Calculated properties

| crystal | symmetry | case | method | result |
|---|---|---|---|---|
| monoclinic NH4C2HO4 | No. 14 | - | r²SCAN+rVV10 | energy above hull 65 meV/atom; cohesive energy 4.52 eV/atom; density 1.71 g/cm³ |
| monoclinic cerium nickel antimonide (CeNiSb2) | No. 11 | - | r2SCAN | sizes of spin moments (with spin-orbit coupling, Ce) 0.90 μB |
| Cu3V4O12 | Im-3 | - | r²SCAN+U | plasma frequency 1.96 eV; rms Fermi velocity 2.58 ×10⁵ m/s; resistivity times mean free path 35.1 ×10⁻¹⁶ Ω m²; spin polarisation of current -100 % |
| Ge(SO3)2 | P21/c | C on O's site, site 4e at 0.28 0.17 0.97, in the growth that favours it most | r²SCAN with HSE06 band edges | formation energy with Fermi level in mid gap 5.26 eV |
| Sc11Zn4In9 | Cmmm | - | r2SCAN | net moment 0.00 μB per atom |
| orthorhombic copper tantalum sulfide (CuTaS3) | No. 62 | for T = 600 K | r2SCAN | cubic forces at classical thermal displacements percent of harmonic 25; four phonon percent of heat carrying phonons scattering 10; tunnelling percent of conductivity 4 |
| orthorhombic CsAlCl4 (cesium tetrachloroaluminate) | No. 62 | - | HSE06 | computed band gap 6.98 eV |
| stannite ZnCu2SiTe4 | - | - | r²SCAN+rVV10 and r²SCAN | electron Frohlich coupling 0.119; electron polaron binding 3.1 meV; electron polaron mass 0.21 m_e; hole Frohlich coupling 0.156; hole polaron binding 4.0 meV; hole polaron mass 0.35 m_e |
| MnB3 | P-6m2 | - | r2SCAN | largest atomic moment 0.73 μB; magnetisation 0.00 T; size of the spin polarisation at Fermi level 0.00 %; lead of parallel spins over the best other order -11 meV per magnetic atom |
| SrCaNi | P21/m | - | r²SCAN+rVV10 | bulk modulus 20 GPa |
| molybdenum monoboride (001)/gallium phosphide (110) | - | - | r²SCAN+rVV10 | shortest distance across 1.93 Å; interface dipole 0.43 eV |
| Y8As3Se4 | C2/m | - | r²SCAN+rVV10 | band centre from the Fermi level (filled shells, Se 4p) -5.02 eV |
| rhombohedral Ni2MgSbO6 | No. 146 | - | r²SCAN+U | bulk over shear modulus 5.12; longitudinal sound speed 6.19 km/s; transverse sound speed 2.44 km/s; mean sound speed 2.76 km/s; Debye temperature 378 K; minimum lattice thermal conductivity 1.3 W/(m K) |
| tetragonal Sn2GeSi | No. 122 | - | HISS | computed smallest direct gap 0.949 eV |
| La3Ni4Si2 | C2/m | - | r2SCAN | mean Bader basin volume (La) 22.7 Å³; mean Bader basin volume (Ni) 17.9 Å³; mean Bader basin volume (Si) 18.6 Å³ |
| rhombohedral BaTiF6 (barium hexafluorotitanate) | No. 148 | - | r2SCAN | energy above hull 59 meV/atom; cohesive energy 5.41 eV/atom; density 3.82 g/cm³ |